DFT results

Crystal, Space group, Case, Theory, Remark, Result
B1 GaN, -, -, r²SCAN+SOC, "The undoped crystal's own electrons and holes change the coefficient by 10 μV/K or more up to 10¹⁸ per cm³ at 900 K, and the second set's often at heavier doping and lower temperature too. Those values hang on the gap, and on giving electrons and holes the same relaxation time. r2SCAN usually makes a gap too narrow. HSE06 gives these bands a gap of 1.90 eV", undoped Seebeck coefficient (900 K) -221 μV/K
RuRh2Pt, "I-4m2, no. 119", "+1.5% uniaxial strain along [001], other dimensions held", DFT (PBEsol), -, "density of states within about 0.2 eV of the Fermi level 1.201 states/eV per atom; mean Fermi velocity 4.434 10⁵ m/s; energy relative to the unstrained cell 4.512 meV/atom; uniaxial stress, positive in tension 6.862 GPa"
MgZr3N, "Pm-3m, no. 221", -, DFT (r2SCAN), -, field gradient Vzz (Mg) 0.00 ×10²¹ V/m²; field gradient Vzz (Zr) -14.4 ×10²¹ V/m²; field gradient's asymmetry (Zr) 0.00; quadrupole coupling size (Zr) 61.3 MHz; highest NQR line (Zr) 18.4 MHz; field gradient Vzz (N) 0.00 ×10²¹ V/m²
Tl2CaFeF6, "I4/mmm, no. 139", -, hybrid DFT (HSE06), -, calculated band gap 2.45 eV
Cd4BeS5, I-4m2, -, DFT (PBEsol), doubtful, static dielectric constant 9.9
SrAu2Zn, "Pnma, no. 62", -, DFT (r2SCAN), -, reflectance (450 nm) 56 %; reflectance (550 nm) 60 %; reflectance (633 nm) 61 %; reflectance (650 nm) 61 %
FeIrPt6, I4/mmm, +1% biaxial strain in the (001) plane, DFT (r2SCAN), -, "density of states within about 0.2 eV of the Fermi level 0.747 states/eV per atom; spin polarisation near the Fermi level 11.31 %; largest spin moment on one atom 3.511 μB; energy relative to the unstrained cell 3.474 meV/atom; mean in-plane stress, positive in tension 3.560 GPa"
Ni3IrB2, C2/m, -, DFT (r2SCAN), -, states at the Fermi level per eV per atom of its element (Ni 3d) 0.49; states at the Fermi level per eV per atom of its element (Ir 5d) 0.46; states at the Fermi level per eV per atom of its element (B 2p) 0.096
NiIr4, R-3m, -, DFT (r2SCAN), -, log moment slope with log volume 4.61; hydrostatic bulk modulus 333 GPa
LaMgAu2Ga, "I-4m2, no. 119", -, DFT (r2SCAN), -, resistivity times mean free path along worst axis 18.0 ×10⁻¹⁶ Ω m²
Pt2Te3, "R-3m, no. 166", at 300 K, r²SCAN+rVV10, -, cubic forces at classical thermal displacements percent of harmonic 18; four phonon percent of heat carrying phonons scattering 7; tunnelling percent of conductivity 1
ScRu6P4, "P-6m2, no. 187", -, DFT (r2SCAN), -, formation energy -0.79 eV per atom
SrTaON2, "C2/m, no. 12", -, hybrid DFT (HSE06), -, calculated band gap 2.97 eV
CaMn3N3, "P21/m, no. 11", -, DFT (r2SCAN), -, plasma frequency 2.09 eV; rms Fermi velocity 2.73 ×10⁵ m/s; resistivity times mean free path 31.5 ×10⁻¹⁶ Ω m²; lowest plasma frequency 0.76 eV; highest plasma frequency 3.29 eV; resistivity times mean free path along best axis 12.8 ×10⁻¹⁶ Ω m²
Tl2CuRhBr6, "Fm-3m, no. 225", -, r²SCAN+rVV10, -, nearest neighbours (Rh–Br) 2.51 Å; nearest neighbours (Cu–Br) 2.57 Å; nearest neighbours (Tl–Br) 3.59 Å
SnZrF6, Fm-3m, -, HSE06+BSE, -, binding energy of the lowest direct exciton 0.998 eV; energy of the lowest bright exciton 4.673 eV; refractive index at 589 nm with excitons 1.685
MgTi4S8, "R-3m, no. 166", -, DFT (r2SCAN), -, mean Bader basin volume (Mg) 5.7 Å³; mean Bader basin volume (Ti) 8.9 Å³; mean Bader basin volume (S) 26.1 Å³
Ba2ZnGa4Al3, "P-4m2, no. 115", -, DFT (r2SCAN), -, shear modulus 34.2 GPa; Young's modulus 84.9 GPa; Poisson ratio 0.24; density 5.16 g/cm³; hydrostatic bulk modulus 54.1 GPa; universal anisotropy index 0.22
MgSnN2, "I-42d, no. 122", -, DFT (r2SCAN), -, largest Pockels coefficient 0.49 pm/V; largest n3r 6.31 pm/V; largest n3r over the permittivity along the field 0.62 pm/V
ordered CdTe0.875Se0.125, "F-43m, no. 216", -, r²SCAN+rVV10, -, specific heat at 300 K 0.208 J/(g K)
Ba3Nb2O7, "I4/mmm, no. 139", -, hybrid DFT (HSE06), -, calculated band gap 0.00 eV
Cs2CuAl3F12, "R-3m, no. 166", -, hybrid DFT (HSE06), -, calculated least direct gap 3.80 eV; calculated band gap with spin-orbit coupling 3.76 eV
P-3m1 Ni2In3(0001) deposited on C2/m AlNbO4(20-1), -, -, r²SCAN+rVV10, this method failed a lab check: work of separation, work of separation 0.533 J/m²
TiRh2Zn, "Pmmm, no. 47", -, optB86b-vdW, -, density of states within about 0.2 eV of the Fermi level 0.298 states/eV per atom; mean Fermi velocity 2.409 10⁵ m/s
Mg4Pd3AuAl2, "C2, no. 5", -, MACE-MPA-0 (machine-learned potential), -, shear modulus (Hill average) 29.94 GPa; Young's modulus (Hill average) 79.88 GPa; highest zone-centre vibration of the computed cell 347.5 cm⁻¹; energy of mixing from Mg2Pd2Al and Mg2Au2Al in the Immm structure -10.03 meV/atom; Poisson's ratio (Hill average) 0.334; longitudinal speed of sound in a polycrystal 4.426 km/s
Ca3Pd2In2, "Pbcm, no. 57", -, DFT (r2SCAN), -, plasma frequency 2.36 eV; rms Fermi velocity 3.60 ×10⁵ m/s; resistivity times mean free path 35.0 ×10⁻¹⁶ Ω m²; lowest plasma frequency 1.76 eV; highest plasma frequency 3.00 eV; resistivity times mean free path along best axis 23.1 ×10⁻¹⁶ Ω m²
AgInSeS, "Cc, no. 9", -, r²SCAN+rVV10, -, elastic constant (C46) -1.6 GPa
ordered Ge0.25Si0.75C, "I-42m, no. 121", -, DFT (r2SCAN), -, electronic permittivity by r2SCAN 6.82
LaRuPdSi2, "I-4m2, no. 119", -, DFT (r2SCAN), -, interband ε2 (0.5 eV) 41; interband ε2 (0.75 eV) 36; interband ε2 (1 eV) 30; interband ε2 (1.25 eV) 20; interband ε2 (1.5 eV) 18; interband ε2 (2 eV) 18
SrVO2(PO4), "P21/c, no. 14", hole transport, r²SCAN+SOC, -, Seebeck coefficient at 300 K (doping 1e+18 per cm³) 674 μV/K; Seebeck coefficient at 300 K (doping 1e+19 per cm³) 476 μV/K; Seebeck coefficient at 300 K (doping 1e+20 per cm³) 281 μV/K; Seebeck coefficient at 300 K (doping 1e+21 per cm³) 106 μV/K
Ni5Ag2Sn, "I4/mmm, no. 139", -, SevenNet-0 (machine-learned potential), -, lowest optical phonon at the zone centre (negative if imaginary) 77.11 cm⁻¹
C30H38N6O4, "P-1, no. 2", -, r²SCAN+rVV10, -, mean Bader charge (C) 0.34 e; mean Bader charge (H) 0.07 e; mean Bader charge (O) -1.25 e; mean Bader charge (N) -1.30 e